When C13H8N2O5 (P-1) is calculated with r²SCAN+rVV10, the effective mass of electrons at an angle of 20° to the crystallographic a axis is 5.2 mₑ, the effective electron mass at 14° to the [011] direction is 7.3 mₑ and the effective electron mass at 16° to the [1−11] direction is 12 mₑ.

When monolayer h-BN in contact with titanium disulfide is calculated with r²SCAN+rVV10, the unrelaxed interfacial cleavage energy is 0.274 J/m2, the interlayer distance is 3.339 angstrom, the work function Φ of the contact is 5.987 eV and the ΔE_vac on adding the sheet is -0.222 eV.

When CaFeNiGe2 (I-4m2) is calculated with DFT-r2SCAN, the N_3d(E_F) of Ca in states/(eV·Ca atom) is 0.24, the N_3d(E_F) of Fe in states/(eV·Fe atom) is 0.94, the N_3d(E_F) of Ni in states/(eV·Ni atom) is 0.46, the N_4s(E_F) of Ge in states/(eV·Ge atom) is 0.019 and the N_4p(E_F) of Ge in states/(eV·Ge atom) is 0.24.

When ZrSnF6 (P2/c) is calculated with r²SCAN and r²SCAN+rVV10, the static ε_r is 17.2.

We ran DFT-r2SCAN on marcasite-type RuAs2 (Pnnm) (at 300 K) and found that its upper cut-off frequency enclosing 50% of the integrated spectral thermal conductivity κ(ω) for 100 nm grains is 148 cm^-1 and its upper cut-off frequency enclosing 90% of the integrated spectral thermal conductivity κ(ω) for 100 nm grains is 219 cm^-1.

When Zr3TiP2Se4 (Pm) is calculated with rev-vdW-DF2 (remark: doubtful), the N(E) within ~0.2 eV of E_F is 0.416 states/eV per atom.

When silver subfluoride (Ag2F) (P-3m1) is calculated with DFT-r2SCAN, the ρλ along the worst axis is 101 ×10⁻¹⁶ Ω m².

We ran r²SCAN+U on AlCrO3 (R-3) and found that its B_0 is 244 GPa.

When ZrRhCu2 (I-4m2) is calculated with DFT-r2SCAN, the distance between the nearest rhodium and copper atoms is 2.73 angstrom and the distance between the nearest zirconium and copper atoms is 2.73 angstrom.

When LaSeF (P63/mmc) (at 600 K) is calculated with DFT-r2SCAN, the size of cubic forces relative to harmonic forces in per cent for classical thermal motion is 21, the 4ph percentage of the scattering rate of heat-carrying modes is 22 and the percentage contribution of tunneling to thermal conductivity is 5.

We ran r²SCAN+rVV10 on Rb3Pm2AcTe6 (C2/m) and found that its CBM effective mass is 0.51 mₑ.

We ran r²SCAN shifted to the HSE06 gap on K2IrBr2F4 (C2/m) and found that its b-axis refractive index at 589 nm is 1.62, its refractive index at 17° from [001] at a wavelength of 589 nm is 1.62 and its index of refraction at 52° to the a-axis for a wavelength of 589 nm is 1.93.

We ran r²SCAN+rVV10 with HSE06 band edges on tetragonal calcium peroxide (001) deposited on tetragonal Zr3GeO8 (001) and found that its valence band offset E_v(CaO2) − E_v(Zr3GeO8) is 1.65 eV and its conduction band offset E_c(CaO2) − E_c(Zr3GeO8) is 1.04 eV.

When N on O's site in YCoO3 (Pnma) (site 8d at 0.2 0.55 0.69) is calculated with r²SCAN with HSE06 band edges, the d_FC (hole capture, initial charge state -1) is 0.35 eV, the average phonon energy for hole capture in charge state -1 is 42 meV, the lower bound to the Huang-Rhys S factor for hole capture at a centre in charge state -1 is 8.3, the classical barrier ΔE_b for non-radiative hole capture in the -1 charge state is 3.66 eV, the emission peak energy for radiative hole capture in charge state -1 is 2.27 eV and the emission FWHM at room temperature for hole capture in charge state -1 is 0.35 eV.

When Al(SO4)F (C2/c) is calculated with DFT-r2SCAN, the magnitude of C_Q(S) is 1.66 MHz, the highest S NQR frequency is 0.832 MHz, the zz component of the F electric-field-gradient tensor in its principal axis system is 11.6 ×10²¹ V/m² and the η of the EFG at F is 0.21.

When Co_Ge in zinc-blende GeSi is calculated with r²SCAN with HSE06 band edges, the photoluminescence linewidth at room temperature for recombination of a conduction-band electron with the defect in charge state 0 is 0.30 eV.